Simulation summary

r²SCAN+rVV10 gives CuAlSi2P4 [I-42m] a net moment of 0.00 μB/formula unit.